Calculated properties

r2SCAN gives Rh4SnAs3 [Imm2] a calculated Eg of 0.00 eV.

HSE06 predicts that rhombohedral Mg4SnGe11Se24 [R3] has a calculated Eg of 0.71 eV.